DFT results

## Ca2NF (space group Fd-3m)
r²SCAN results
rate of change of band-gap energy with temperature at room temperature: -1.10 meV/K
ΔEg(ZPR): -491 meV
band gap renormalization at room temperature: -692 meV
ΔEg (0 K → 300 K): -201 meV
⟨ε∞⟩: 4.00

## RbLiSnCl4 (space group P21/m, monoclinic)
r2SCAN+rVV10 results
nearest-neighbour bond length d(Li–Cl): 2.24 Å
nearest-neighbour bond length d(Sn–Cl): 2.64 Å
nearest-neighbour bond length d(Rb–Cl): 3.19 Å

## CrNb3(PO4)6 (space group R3)
r2SCAN+U results
bulk modulus K: 67 GPa

## Gd2MgO4 (space group Fd-3m, cubic)
r²SCAN results
enthalpy of formation: -3.28 eV per atom

## CdCN3H6I3 (space group Cc), electrons
HSE06+SOC results
Seebeck coefficient at room temperature and a carrier concentration of 1e+18 cm⁻³: -380 μV K⁻¹
Seebeck coefficient at room temperature and a carrier concentration of 1e+19 cm⁻³: -192 μV K⁻¹
Seebeck coefficient at room temperature and a carrier concentration of 1e+20 cm⁻³: -60 μV K⁻¹
Seebeck coefficient at room temperature and a carrier concentration of 1e+21 cm⁻³: -34 μV K⁻¹

## PtAgCuAl (space group P42/mmc, tetragonal)
GGA-PBEsol results
frequency of the lowest Γ-point optical mode (negative values denote imaginary frequencies): 75.30 cm⁻¹

## CaMg2Ga2 (space group I4/mmm, tetragonal)
GGA-PBEsol results
remark: without LO-TO splitting
ω_max(Γ): 269 cm⁻¹

## InRuAs (space group P-62m, hexagonal)
MACE-MPA-0 (machine-learned potential) results
remark: without LO-TO splitting
ω_max(Γ): 207 cm⁻¹

## InAl3NAs3 (space group Pmm2, orthorhombic)
HSE results
theoretical direct gap Eg,dir: 1.035 eV

## Mo2Ni6Cu (space group P42/mnm)
r²SCAN results
interband contribution to ε2 at 0.5 eV: 66
interband contribution to ε2 at 0.75 eV: 53
interband contribution to ε2 at 1 eV: 53
interband contribution to ε2 at 1.25 eV: 48
interband contribution to ε2 at 1.5 eV: 41
interband contribution to ε2 at 2 eV: 43

## ordered In0.75Ga0.25Se0.5S0.5 (space group Pm, monoclinic), sheet, 1 ML
rev-vdW-DF2 results
energy of cleavage: 0.25 J m⁻²

## Pd4GeSi (space group P4/mmm)
MS2 results
remark: doubtful: it includes the strain energy of another functional's geometry
enthalpy of formation: -0.51 eV per atom